Computed values

With PBEsol, we obtain for delta2-MoN a unit cell volume (Z = 2) of 39.02 Å³ and a volume per atom of 9.755 Å³.
Calculations on NiMnFeF6 [Cm] with r2SCAN+U yield a unit cell volume of 223.6 Å³, a number of atoms in the cell of 18 and a volume per atom of 12.42 Å³.
Calculations on Cu2SiS3 [Cmc21] with r²SCAN yield a unit-cell volume of 418.4 Å³ and a number of formula units Z of 4.
With r²SCAN, we obtain for Mg12C15H16Cl24 [P3] a volume of the unit cell of 1110 Å³, a number of atoms in the cell of 67 and a volume per atom of 16.56 Å³.
With r²SCAN, we obtain for monoclinic Ca$_2$Ta$_2$O$_7$ [P2$_1$] a conventional cell volume of 561.9 Å³ and a number of atoms in the cell of 44.
With PBEsol, we obtain for rhombohedral MgRh$_2$Bi$_4$ [R$\bar{3}$m] a unit-cell volume (hexagonal axes) of 503.0 Å³ and a number of formula units Z of 3.
With r²SCAN, we obtain for monoclinic Eu(SO$_4$)Cl [P2$_1$/c] a cell volume of 422.2 Å³, a number of formula units Z of 4 and a volume per atom of 15.08 Å³.
With rMS-RPBEl, we obtain for tetragonal LaIrCoSi$_2$ [I$\bar{4}$m2] a cell volume (Z = 2) of 167.2 Å³ and a volume per atom of 16.72 Å³.
With PBE, we obtain for orthorhombic Tb$_5$Ni$_2$In$_4$ [Pbam] a cell volume V of 522.1 Å³ and a number of formula units Z of 2.
Calculations on monoclinic SiSn [Cm] with LDA yield a cell volume of 306.8 Å³, a number of formula units Z of 6 and a volume per atom of 25.57 Å³.
Calculations on NaCl-type TmAs with PBE+D3 yield a conventional cell volume (8 atoms) of 182.2 Å³ and a volume per atom of 22.77 Å³.
With MACE-MPA-0 (machine-learned potential), we obtain for Mg4CdHgTe6 [P1] a conventional cell volume (12 atoms) of 424.4 Å³.
With r²SCAN, we obtain for orthorhombic BaPd$_2$Sn [Pmmn] a conventional cell volume of 207.8 Å³ and a number of formula units Z of 2.
Calculations on tetragonal TiAuGa$_2$ [P4/mmm] with PET-MAD-S 1.6 (machine-learned potential) yield a volume of the unit cell of 63.38 Å³ and a number of formula units Z of 1.
With PBEsol, we obtain for triclinic Ga$_2$ScAlO$_6$ [P1] a unit-cell volume of 215.7 Å³, a number of formula units Z of 2 and a volume per atom of 10.78 Å³.
Calculations on tetragonal YSi$_2$ with SevenNet-l3i5 (machine-learned potential) yield a conventional cell volume (Z = 4) of 233.0 Å³.